r2SCAN gives triclinic Lu4Hf3O12 (space group P-1, #2) a mean static permittivity of 18.5, a mean polar phonon of 69 meV and a mean phonon of 41 meV.